Simulation summary

[r2SCAN] Y-Fe-Ni compound YFe2Ni [R-3m]: electric field gradient (EFG) V_zz at iron nuclei = -5.70 ×10²¹ V/m², Fe quadrupolar asymmetry parameter η_Q = 0.38